HfGe (Cmcm, No. 63) by r2SCAN => cell volume V 144.9 Å³, number of formula units Z 4
SnGeS3 (P21/m, No. 11) by r²SCAN+rVV10 => cell volume V (10 atoms) 240.6 Å³, volume per atom 24.06 Å³
Cu2Sn2PBi3 (C2, No. 5) by PBEsol => cell volume V 449.6 Å³, number of formula units Z 2
Pb2Zn2S3Se (P3m1, No. 156) by BLYP => cell volume V 237.6 Å³, number of formula units Z 1, volume per atom 29.70 Å³
W3MoO12 (P4/mmm) by PET-MAD-S 1.6 (machine-learned potential) => cell volume V 218.5 Å³, number of atoms in the cell 16, volume per atom 13.66 Å³
HfSi6CGe6 (Cm, No. 8) by PET-OMAD-S (machine-learned potential) => cell volume V (Z = 2) 529.4 Å³
Mn3Pt12Ga (Im-3m) by r2SCAN => cell volume V (32 atoms) 478.4 Å³, volume per atom 14.95 Å³
Bi23Ge2AsO40 (P1) by r²SCANh => cell volume V (Z = 1) 1049 Å³, volume per atom 15.90 Å³
In2IBr (C2/m, No. 12) by rev-vdW-DF2 => cell volume V 634.9 Å³, number of formula units Z 4
YScAl2N4 (P4/mmm, No. 123) by PET-OMAD-S (machine-learned potential) => cell volume V (Z = 1) 87.46 Å³
Fe3CuSb4Te4 (Pm) by SOGGA (remark: not the ground state) => cell volume V 322.2 Å³, number of formula units Z 1, volume per atom 26.85 Å³
orthorhombic PbO by PET-OMAD-S+D3(BJ) (machine-learned potential) => cell volume V 141.2 Å³, number of atoms in the cell 8
Zn3STe2 (Imm2, No. 44) by SevenNet-0+D3(BJ) (machine-learned potential) => cell volume V (Z = 2) 301.4 Å³
Zr3CoBi (P21/m, No. 11) by SG4 => cell volume V 206.1 Å³, number of formula units Z 2
InAl2N3 (Cmc21) by r2SCAN => cell volume V 284.9 Å³, number of atoms in the cell 24, volume per atom 11.87 Å³
TaRh3Ge (Cmmm, No. 65) by r2SCAN => cell volume V (Z = 4) 292.6 Å³